Calculated properties

At the DFT-r2SCAN level, V4Al5 (C2/m) shows an atomic volume of 15 Å^3/atom.